DFT results

1. Li2TiP2 (space group P-3m1): DFT (r2SCAN) volume 15 Å³/atom